We ran DFT (r2SCAN) on TmNiGa2(001) surface (space group Cmcm) (outermost layer Ga, subsurface TmNi) and found that its outer atoms move out from slab middle (Ga) is -0.12 Å.